Calculated properties

## ZnSnP2 in Cm, neutral Zn vacancy, Zn-rich
r2SCAN results
defect formation energy: 3.20 eV

## CaI$_2$/ZrSe$_3$ vdW heterojunction
r²SCAN+rVV10 results
interfacial binding energy (E$_b$): 10.9 meV/Å²
vertical distance between the layers: 3.70 Å
interface dipole potential step: -0.0445 eV

## Tl2CeSmS4 in P2/m
HSE06 results
remark: 4f levels left out
calculated band gap E$_g$: 2.30 eV

## CaNi$_2$Pt$_3$ intermetallic in P6/mmm, #191
r2SCAN results
largest local spin moment inside an integration sphere: 0.50 μB

## barium nickel oxide Ba$_3$NiO$_4$ in R$\bar{3}$c, #167
HSE06 results
Young's modulus calculated with HSE06: 89 GPa
shear modulus (HSE06): 34 GPa
B (HSE06): 76 GPa
acoustic impedance: 26.97 MRayl

## CsKH2Br4 in I422
HSE06 results
calculated smallest valence-to-conduction band gap at the same k-point: 5.496 eV

## rhombohedral BiAlO$_3$(11$\bar{2}$0)/cubic SrTiO$_3$(110)
r²SCAN+rVV10 with HSE06 band edges results
valence band offset of the film with respect to the substrate: -0.0347 eV

## P21/c HfO2(10-1) on Pmc21 ScAlN2(110) [wurtzite (10-10)]
r²SCAN+rVV10 results
W$_{sep}$: 2.78 J/m^2
shortest distance across the interface: 1.88 Å
interfacial dipole energy: 0.856 eV